First-principles data

Ag2Ga7 (P-31m) / r²SCAN / unscreened Drude plasma frequency ħω_p 8.51 eV / minimum unscreened plasma energy over polarizations 7.72 eV / lowest plasmon excitation energy 13.07 eV / negative of the ratio of the real to the imaginary part of the permittivity at 633 nm 1.3 / solar absorptivity of the opaque material 14 % / daylight transmission at 10 nm thickness 10 %
Y2NiGe3 (Pmm2) / r²SCAN / unscreened Drude plasma frequency ħω_p 3.46 eV / minimum unscreened plasma energy over polarizations 2.93 eV / lowest plasmon excitation energy 15.45 eV / negative of the ratio of the real to the imaginary part of the permittivity at 633 nm 0.04 / solar absorptivity of the opaque material 47 % / daylight transmission at 10 nm thickness 29 %
LaPt2GaSi (P4/nmm) / r²SCAN / unscreened Drude plasma frequency ħω_p 4.66 eV / minimum unscreened plasma energy over polarizations 2.77 eV / lowest plasmon excitation energy 14.55 eV / negative of the ratio of the real to the imaginary part of the permittivity at 633 nm 0.26 / solar absorptivity of the opaque material 40 % / daylight transmission at 10 nm thickness 37 %
BaMg2AgGe (I4mm) / r²SCAN / unscreened Drude plasma frequency ħω_p 3.92 eV / minimum unscreened plasma energy over polarizations 3.73 eV / lowest plasmon excitation energy 10.20 eV / solar absorptivity of the opaque material 48 % / daylight transmission at 10 nm thickness 22 % / width of the hyperbolic frequency range 0.00 eV
LaCu2In5 (Immm) / r²SCAN / unscreened Drude plasma frequency ħω_p 4.48 eV / minimum unscreened plasma energy over polarizations 3.73 eV / lowest plasmon excitation energy 11.77 eV / negative of the ratio of the real to the imaginary part of the permittivity at 633 nm 0.36 / solar absorptivity of the opaque material 32 % / daylight transmission at 10 nm thickness 15 %
La2Ga3Ge (P-6m2) / r²SCAN / unscreened Drude plasma frequency ħω_p 4.01 eV / minimum unscreened plasma energy over polarizations 3.16 eV / lowest plasmon excitation energy 13.28 eV / solar absorptivity of the opaque material 48 % / daylight transmission at 10 nm thickness 27 % / width of the hyperbolic frequency range 0.00 eV
RhZn2 (I4_1/amd) / r²SCAN / unscreened Drude plasma frequency ħω_p 4.34 eV / minimum unscreened plasma energy over polarizations 2.97 eV / lowest plasmon excitation energy 15.21 eV / negative of the ratio of the real to the imaginary part of the permittivity at 633 nm 0.26 / solar absorptivity of the opaque material 43 % / daylight transmission at 10 nm thickness 34 %
TiAgAl (Cmcm) / r²SCAN / unscreened Drude plasma frequency ħω_p 3.49 eV / minimum unscreened plasma energy over polarizations 2.01 eV / lowest plasmon excitation energy 13.27 eV / solar absorptivity of the opaque material 43 % / daylight transmission at 10 nm thickness 19 % / width of the hyperbolic frequency range 0.00 eV